## C6H3Cl3 (space group #15), under 2 GPa pressure
rVV10 results
volume per atom: 12.7 Å³/atom

## Sc2SnO (space group #62)
r2SCAN meta-GGA results
magnetic moment: 0.14 μ_B/atom

## PdPtP (space group #62)
r2SCAN meta-GGA results
spectral width of the hyperbolic regime: 0.00 eV
⟨ε2^inter⟩ (800–2500 nm): 43

## Ni5GeP (space group #123)
r2SCAN meta-GGA results
partial DOS of Ni 3d states at EF per eV and Ni atom: 0.61
partial DOS of Ge 4s states at EF per eV and Ge atom: 0.024
partial DOS of Ge 4p states at EF per eV and Ge atom: 0.46
partial DOS of P 3p states at EF per eV and P atom: 0.28

## LaPtZnAl2 (space group #107)
vdW-DF-C09 results
D(E) averaged from about 0.2 eV below to about 0.2 eV above EF: 0.567 states/eV per atom

## BaZnIrO5 (space group C2/c)
HSE06 hybrid DFT results
calculated VBM–CBM gap: 1.56 eV

## PbTe3 (space group P4/nmm), (100) surface, 11.2 Å film
HSE06 hybrid DFT results
D(E) averaged from about 0.2 eV below to about 0.2 eV above EF: 0.237 states/eV per atom

## bcc iron
Meep, on r2SCAN results
wire-grid extinction ratio (ER) at λ = 193 nm: 6.1 dB
WGP transmittance at 193 nm: 21 %